Calculated properties

| crystal | symmetry | method | remark | result |
|---|---|---|---|---|
| RbTmP4O12 | P21/c | DFT-r2SCAN | 4f levels left out | E above hull 0.0 meV/atom; ρ 4.02 g/cm³ |
| AgTeS | P1, No. 1 | r²SCAN+rVV10 | - | E above hull 98 meV/atom; E_coh per atom 2.89 eV/atom; ρ 6.13 g/cm³; spin-orbit-corrected formation energy per atom 0.032 eV/atom |